DFT results

According to DFT (r2SCAN), AuNaO2 (No. 12) has a modulus of rigidity (G) of 32 GPa and a Young's modulus of 84 GPa.
According to r2SCAN+U, U2BaNa2O7 (No. 139) has a modulus of rigidity (G) of 47.9 GPa, a Young's modulus of 122 GPa, a ν of 0.28, a crystal density of 6.71 g/cm3, a hydrostatic bulk modulus of 80.7 GPa and a universal anisotropy index A^U of 0.80.
At the DFT (r2SCAN) level, Bi2CuSbO4(TeO3)2 (P-1) shows a modulus of rigidity (G) of 32 GPa and a Young's modulus of 73 GPa.
At the DFT (r2SCAN) level, ZnSrO2 (No. 62) shows a modulus of rigidity (G) of 55 GPa and a Young's modulus of 139 GPa.
At the DFT (r2SCAN) level, Co2SrGe2 (No. 139) shows a modulus of rigidity (G) of 52.6 GPa, a Young's modulus of 126 GPa, a ν of 0.20, a crystal density of 6.50 g/cm3, a hydrostatic bulk modulus of 69.4 GPa and a universal anisotropy index A^U of 0.65.
At the r2SCAN+U level, Rb3FeO3 (C2/m) shows a modulus of rigidity (G) of 15 GPa and a Young's modulus of 41 GPa.
According to DFT (r2SCAN), RuY3B7 (No. 63) has a modulus of rigidity (G) of 151 GPa, a Young's modulus of 353 GPa, a ν of 0.17, a crystal density of 5.70 g/cm3, a hydrostatic bulk modulus of 177 GPa and a universal anisotropy index A^U of 0.04.
According to DFT (r2SCAN), NaCl-type ThS has a modulus of rigidity (G) of 40.6 GPa, a Young's modulus of 110 GPa, a ν of 0.35, a crystal density of 9.36 g/cm3, a hydrostatic bulk modulus of 124 GPa and a universal anisotropy index A^U of 9.9. As measured, it has a density of 9.5 g/cm³ and a bulk modulus of 145 GPa (NaCl type, isothermal, average of Murnaghan and Birch fits, high-pressure synchrotron XRD).
At the DFT (r2SCAN) level, Zr2MgN3 (No. 65) shows a modulus of rigidity (G) of 170 GPa and a Young's modulus of 411 GPa.
At the DFT (r2SCAN) level, AuV8Nb3 (No. 156) shows a modulus of rigidity (G) of 65.6 GPa, a Young's modulus of 175 GPa, a ν of 0.34, a crystal density of 8.18 g/cm3, a hydrostatic bulk modulus of 178 GPa and a universal anisotropy index A^U of 0.06.
At the DFT (r2SCAN) level, TaV5Mn6 (Cmmm) shows a modulus of rigidity (G) of 74.3 GPa, a Young's modulus of 175 GPa, a ν of 0.18, a crystal density of 7.86 g/cm3, a hydrostatic bulk modulus of 91.5 GPa and a universal anisotropy index A^U of 0.02.
At the DFT (r2SCAN) level, alpha-BaZr(PO4)2 (C2/m) shows a modulus of rigidity (G) of 36 GPa and a Young's modulus of 91 GPa.
According to DFT (r2SCAN), TlPt3O4 (Fm-3m) has a modulus of rigidity (G) of 47.7 GPa, a Young's modulus of 131 GPa, a ν of 0.38, a crystal density of 12.5 g/cm3, a hydrostatic bulk modulus of 179 GPa and a universal anisotropy index A^U of 0.21.
According to r2SCAN+rVV10, Ga2InNd2 (No. 127) has a modulus of rigidity (G) of 41 GPa and a Young's modulus of 103 GPa.
At the DFT (r2SCAN) level, half-Heusler HfIrAs (F-43m) shows a modulus of rigidity (G) of 65.7 GPa, a Young's modulus of 175 GPa, a ν of 0.33, a crystal density of 13.1 g/cm3, a hydrostatic bulk modulus of 175 GPa and a universal anisotropy index A^U of 0.17.
At the r2SCAN+rVV10 level, SnLa5Te4 (No. 87) shows a modulus of rigidity (G) of 29.3 GPa, a Young's modulus of 75.3 GPa, a ν of 0.28, a crystal density of 6.43 g/cm3, a hydrostatic bulk modulus of 57.9 GPa and a universal anisotropy index A^U of 3.0.
At the r2SCAN+U+rVV10 level, Ca2Mn(PO4)2·2H2O (No. 2) shows a modulus of rigidity (G) of 43 GPa and a Young's modulus of 112 GPa.
At the r2SCAN+rVV10 level, La2GeTe (No. 166) shows a modulus of rigidity (G) of 33.8 GPa, a Young's modulus of 84.7 GPa, a ν of 0.25, a crystal density of 6.10 g/cm3, a hydrostatic bulk modulus of 57.0 GPa and a universal anisotropy index A^U of 1.3.
According to r2SCAN+rVV10, Pt2Rh (No. 164) has a modulus of rigidity (G) of 98 GPa and a Young's modulus of 259 GPa.
According to DFT (r2SCAN), AlSnO4B (No. 62) has a modulus of rigidity (G) of 67.7 GPa, a Young's modulus of 165 GPa, a ν of 0.22, a crystal density of 4.60 g/cm3, a hydrostatic bulk modulus of 95.0 GPa and a universal anisotropy index A^U of 1.4.
According to DFT (r2SCAN), PtVZr2N (No. 123) has a modulus of rigidity (G) of 103 GPa, a Young's modulus of 263 GPa, a ν of 0.27, a crystal density of 9.41 g/cm3, a hydrostatic bulk modulus of 192 GPa and a universal anisotropy index A^U of 0.39.
According to DFT (r2SCAN), Y2O2Te (No. 139) has a modulus of rigidity (G) of 42.5 GPa, a Young's modulus of 109 GPa, a ν of 0.29, a crystal density of 5.84 g/cm3, a hydrostatic bulk modulus of 84.3 GPa and a universal anisotropy index A^U of 1.8.
At the DFT (r2SCAN) level, Zn2Ag9Mg (No. 123) shows a modulus of rigidity (G) of 28.8 GPa, a Young's modulus of 78.6 GPa, a ν of 0.37, a crystal density of 9.26 g/cm3, a hydrostatic bulk modulus of 97.9 GPa and a universal anisotropy index A^U of 2.1.
At the r2SCAN+rVV10 level, AuSnTe (Pmn21) shows a modulus of rigidity (G) of 17.7 GPa, a Young's modulus of 49.2 GPa, a ν of 0.39, a crystal density of 9.15 g/cm3, a hydrostatic bulk modulus of 72.9 GPa and a universal anisotropy index A^U of 0.42.
At the DFT (r2SCAN) level, V6GaAl5 (Immm) shows a modulus of rigidity (G) of 79.4 GPa, a Young's modulus of 193 GPa, a ν of 0.21, a crystal density of 4.88 g/cm3, a hydrostatic bulk modulus of 110 GPa and a universal anisotropy index A^U of 1.7.
At the DFT (r2SCAN) level, GaInS3 (No. 36) shows a modulus of rigidity (G) of 15 GPa and a Young's modulus of 38 GPa.
At the r2SCAN+U+rVV10 level, InMnF3 (No. 2) shows a modulus of rigidity (G) of 11.3 GPa, a Young's modulus of 30.9 GPa, a ν of 0.36, a crystal density of 4.69 g/cm3, a hydrostatic bulk modulus of 30.4 GPa and a universal anisotropy index A^U of 2.3.
According to DFT (r2SCAN), V2TiN (No. 129) has a modulus of rigidity (G) of 94 GPa and a Young's modulus of 245 GPa.
According to DFT (r2SCAN), PtRuFeNb (No. 47) has a modulus of rigidity (G) of 111 GPa, a Young's modulus of 289 GPa, a ν of 0.30, a crystal density of 12.7 g/cm3, a hydrostatic bulk modulus of 236 GPa and a universal anisotropy index A^U of 0.55.
At the DFT (r2SCAN) level, Cs5TlSc2B4O12 (No. 164) shows a modulus of rigidity (G) of 34 GPa and a Young's modulus of 87 GPa.
At the DFT (r2SCAN) level, MnGa3As4 (I-42m) shows a modulus of rigidity (G) of 22 GPa and a Young's modulus of 58 GPa.
According to DFT (r2SCAN), Ni3Sn2 (Pnma) has a modulus of rigidity (G) of 68 GPa and a Young's modulus of 177 GPa.